Computed values

With HISS, we obtain for TiMoMn4 [#216] a density of states within about 0.4 eV of the Fermi energy of 0.728 states/eV per atom.

With r2SCAN, we obtain for C15 HfFe2 [#227] a CIELAB lightness of 82, an a* value of -3, a color parameter b* of 3 and a C*ab of 5.

With r2SCAN, we obtain for Cr3Ni12In [#123] a Fermi-level density of states of 0.98 per eV per atom.

With r²SCAN shifted to the HSE06 gap, we obtain for Y3PO3 [#12] a long-wavelength index of refraction of 2.49, an ε_inf of 6.20, a n at 589 nm of 2.78, a double refraction at long wavelengths of 0.330, a birefringence (λ = 589 nm) of 0.710 and a direct absorption onset at α = 1 μm⁻¹ of 2.34 eV.

Calculations on Mg2ScPd [#216] with rev-vdW-DF2 yield a formation energy of -0.35 eV/atom.

With r2SCAN, we obtain for Cs2(PF6)F2 [#12] a spin splitting between the valence band edges of 0.39 eV and a fully spin-polarised energy range at the bottom of the conduction band of 4.50 eV.

With r2SCAN, we obtain for Bi12NbO20 [I23] (remark: may be too low, without LO-TO splitting) a frequency of the highest phonon mode of 789 cm^-1.

Calculations on EuAmZrVO6 [#8] with HSE06 yield a calculated minimum direct energy gap of 0.37 eV.